Computed values

[r2SCAN+rVV10 with HSE06 band edges] Sr2Ge2Se5 (space group P2_1/c), arsenic on the selenium site (AsSe), 4e site at (0.1, 0.09, 0.94), most favorable growth conditions for the defect (remark: further charges may be stable): formation energy ΔE_f with the Fermi level at the center of the bandgap = 0.93 eV
[r2SCAN with HSE06 band edges] Bi25GaO39 (space group P1), gallium antisite on the bismuth site (GaBi), 1a site, fractional coordinates 0.25, 0.07, 0.58, growth limit where the defect forms most readily (remark: further charges may be stable): formation energy ΔE_f with the Fermi level at the center of the bandgap = 0.54 eV
[r2SCAN with HSE06 band edges] Cu2HgO4 (space group I4_1/a), lithium on the mercury site (LiHg), at the chemical potentials of the host's decomposition phases (remark: further charges may be stable): formation energy ΔE_f with the Fermi level at the center of the bandgap = 1.43 eV
[r2SCAN with HSE06 band edges] LiSeF5 (space group Cc), O on F's site, site 4a at 0.33 0.48 0.3, in the growth that favours it most: formation energy ΔE_f with the Fermi level at the center of the bandgap = 0.65 eV
[r2SCAN+rVV10 with HSE06 band edges] InAlTe3 (space group Cc), In on Al's site, in the growth that favours it most: formation energy ΔE_f with the Fermi level at the center of the bandgap = 0.04 eV
[r2SCAN with HSE06 band edges] Sr3P14 (space group P2_1/c), carbon on the phosphorus site (CP), 4e site at (0.25, 0.0, 0.68), most favorable growth conditions for the defect: formation energy ΔE_f with the Fermi level at the center of the bandgap = 2.10 eV
[r2SCAN+rVV10 with HSE06 band edges] Cu2Ga2Te3S (space group C2), Cu on Ga's site, in the growth that favours it most: formation energy ΔE_f with the Fermi level at the center of the bandgap = 0.06 eV
[r2SCAN with HSE06 band edges] NaGaO2 (space group Pna2_1), sodium monovacancy (VNa), in the growth limit that most favours this defect (remark: further charges may be stable): formation energy ΔE_f with the Fermi level at the center of the bandgap = 1.42 eV
[r2SCAN with HSE06 band edges] roquesite (CuInS2), tin on the indium site (SnIn), in the growth limit that most favours this defect: formation energy ΔE_f with the Fermi level at the center of the bandgap = 0.28 eV
[r2SCAN with HSE06 band edges] AgBO2 (space group Cc), cadmium on the silver site (CdAg), at the chemical potentials of the host's decomposition phases: formation energy ΔE_f with the Fermi level at the center of the bandgap = 2.10 eV
[r2SCAN with HSE06 band edges] CaAgScS3 (space group P2_1/m), silver monovacancy (VAg), in the growth limit that most favours this defect (remark: further charges may be stable): formation energy ΔE_f with the Fermi level at the center of the bandgap = -0.60 eV
[r2SCAN+rVV10 with HSE06 band edges] Rb3Ac2BiS6 (space group C2/m), fluorine on the sulfur site (FS), Wyckoff 8j, (x, y, z) = (0.23, 0.34, 0.71), defect E_f minimized over growth conditions: formation energy ΔE_f with the Fermi level at the center of the bandgap = 1.10 eV
[r2SCAN with HSE06 band edges] Zn2GeSiP4 (space group I-4), Fe on Zn's site, site 2c at 0 0.5 0.25, in the growth that favours it most: formation energy ΔE_f with the Fermi level at the center of the bandgap = 1.16 eV
[r2SCAN with HSE06 band edges] RbAg3S2 (space group C2/m), interstitial H, in the growth that favours it most (remark: further charges may be stable): formation energy ΔE_f with the Fermi level at the center of the bandgap = 1.04 eV
[r2SCAN with HSE06 band edges] CaZr2F10 (space group C2/c), F vacancy, site 4e at 0 0.32 0.25, in the growth that favours it most: formation energy ΔE_f with the Fermi level at the center of the bandgap = -1.15 eV
[r2SCAN with HSE06 band edges] AgPtO2 (space group P2/m), O vacancy, site 2m at 0.27 0 0.37, in equilibrium with the phases into which the crystal would decompose: formation energy ΔE_f with the Fermi level at the center of the bandgap = 1.27 eV
[r2SCAN+rVV10 with HSE06 band edges] MgCd2ZnSe4 (space group I-4), fluorine on the selenium site (FSe), in the growth limit that most favours this defect: formation energy ΔE_f with the Fermi level at the center of the bandgap = 1.63 eV
[r2SCAN with HSE06 band edges] LaAs2P3 (space group P2_1/m), germanium on the phosphorus site (GeP), Wyckoff 4f, x = 0.38, y = 0.59, z = 0.02, most favourable chemical potentials for this defect: formation energy ΔE_f with the Fermi level at the center of the bandgap = 0.20 eV
[r2SCAN+rVV10 with HSE06 band edges] Ca5MgTe6 (space group C2/m), tellurium monovacancy (VTe), 4i, frac. coords. 0.26 0 0.74, growth conditions minimizing the defect's E_form (remark: further charges may be stable): formation energy ΔE_f with the Fermi level at the center of the bandgap = 1.68 eV
[r2SCAN+rVV10 with HSE06 band edges] Hg2P2Se6 (space group C2/c), chlorine on the selenium site (ClSe), 8f site at (0.21, 0.11, 0.16), most favorable growth conditions for the defect: formation energy ΔE_f with the Fermi level at the center of the bandgap = 0.58 eV
[r2SCAN with HSE06 band edges] Sc3GaO6 (space group R-3), chlorine on the oxygen site (ClO), 18f site at (0.03, 0.21, 0.4), most favorable growth conditions for the defect: formation energy ΔE_f with the Fermi level at the center of the bandgap = 1.77 eV
[r2SCAN with HSE06 band edges] 15R-ZnS (space group R3m), sulfur antisite on the zinc site (SZn), 3a site, fractional coordinates 0, 0, 0, growth limit where the defect forms most readily: formation energy ΔE_f with the Fermi level at the center of the bandgap = 2.40 eV
[r2SCAN+rVV10 with HSE06 band edges] AgAlSiSe4 (space group I-4), Al on Si's site, in the growth that favours it most (remark: further charges may be stable): formation energy ΔE_f with the Fermi level at the center of the bandgap = -0.28 eV
[r2SCAN with HSE06 band edges] BaGaSnH (space group P3m1), potassium on the barium site (KBa), at the chemical potentials of the host's decomposition phases: formation energy ΔE_f with the Fermi level at the center of the bandgap = 0.54 eV